Formula	Space group	Theory	Total magnetic moment per atom [μB per atom]
CsWO3F	Cm	r²SCAN	0.00